DFT results

We ran rigid-ion Morse (force field) on SnSi3O8 [C2, #5] and found that its cell volume V (24 atoms) is 354.6 Å³ and its volume per atom is 14.77 Å³.

When Ba2Sn2Hf3ZrO12 [Cm, #8] is calculated with MACE-MPA-0+D3(BJ) (machine-learned potential), the cell volume V (40 atoms) is 588.7 Å³ and the volume per atom is 14.72 Å³.

We ran HSE06+D3 on In(SeO4)(OH) [P21/c] and found that its cell volume V is 400.0 Å³, its number of formula units Z is 4 and its volume per atom is 12.50 Å³.

When CrBi3As [Cc, #9] is calculated with r2SCAN+rVV10, the cell volume V is 577.0 Å³, the number of formula units Z is 4 and the volume per atom is 28.85 Å³.

We ran r2SCANh on Tl8ZrTi7W8O40F8 [Cm, #8] and found that its cell volume V is 2192 Å³, its number of atoms in the cell is 144 and its volume per atom is 15.22 Å³.

We ran PBE on TbMn6Pb6 [P6/mmm, #191] and found that its cell volume V is 272.6 Å³ and its number of atoms in the cell is 13.

When NaLi3Cl4 [Pm-3m, #221] is calculated with PBE0, the cell volume V is 147.0 Å³ and the number of formula units Z is 1.

We ran r2SCAN on rock-salt indium mononitride [Fm-3m, #225] and found that its cell volume V is 100.9 Å³ and its number of formula units Z is 4.

When SiGe [I-4m2] is calculated with PBEsol, the cell volume V is 66.79 Å³ and the number of atoms in the cell is 4.

We ran r2SCAN+rVV10 on Cs2Ti3O7 [C2/c, #15] and found that its cell volume V (Z = 4) is 928.8 Å³.

We ran PBEsol on matlockite (PbFCl) and found that its cell volume V is 118.5 Å³ and its number of formula units Z is 2.

When RbNaNpBr6 [P-31c, #163] is calculated with r2SCAN+U, the cell volume V (18 atoms) is 715.5 Å³.

We ran HSE06 on Ag2ZnSiS2Te2 [Fmm2, #42] and found that its cell volume V (32 atoms) is 815.3 Å³.

When MnInSnCl5 [C2/c] is calculated with r2SCAN+U+rVV10, the cell volume V is 962.2 Å³ and the number of formula units Z is 4.

We ran AFQMC on zinc-blende boron monoarsenide and found that its cell volume V is 109.1 Å³, its number of formula units Z is 4 and its volume per atom is 13.63 Å³.

When Ba5Sn3 [I4/mcm, #140] is calculated with r2SCAN, the cell volume V is 1413 Å³ and the number of formula units Z is 4.

When Ta6Nb [R-3, #148] is calculated with HSE06, the cell volume V (hexagonal axes) is 379.5 Å³, the number of atoms in the cell is 21 and the volume per atom is 18.07 Å³.

We ran r2SCAN+D3 on AuGa2 [Fm-3m] and found that its cell volume V (Z = 4) is 223.0 Å³.

When YTiRu2 [P4/mmm, #123] is calculated with vdW-DF-cx, the cell volume V (Z = 1) is 65.98 Å³.

When BaRh2Ge2 [I4/mmm, #139] is calculated with PBE, the cell volume V (10 atoms) is 215.9 Å³ and the volume per atom is 21.59 Å³.

We ran r2SCAN+D3(BJ) on K2CuAs [Cmcm] and found that its cell volume V is 428.2 Å³ and its number of atoms in the cell is 16.

When CaZnTi2O6 [P42mc, #105] is calculated with r2SCANh, the cell volume V (Z = 4) is 416.8 Å³ and the volume per atom is 10.42 Å³.

When K2AgVS4 [Fddd, #70] is calculated with HSE06, the cell volume V is 1730 Å³, the number of formula units Z is 8 and the volume per atom is 27.04 Å³.

When CoCu2 [I4/mmm, #139] is calculated with PBEsol, the cell volume V is 66.23 Å³ and the number of formula units Z is 2.